| formula | space group | method | volume [Å³ per atom] |
|---|---|---|---|
| W3Se4Te2 | P-3m1 | rVV10 | 23.1 |
| Y3Ag2Zn4 | C2/m | r2SCAN | 20.7 |
| Mg2V4O9 | C2/c, #15 | r2SCAN | 9.9 |
| LaAuTe2 | Pnnm, #58 | r2SCAN | 35.1 |